DFT results

With DFT (r2SCAN), we obtain for hexagonal Hf6BTe2 [P-62m] a unit cell volume (9 atoms) of 176.6 Å³.
Calculations on α-NaAsF6 with DFT (r2SCAN) yield a unit cell volume (hexagonal axes, 24 atoms) of 325.4 Å³ and a volume per atom of 13.56 Å³.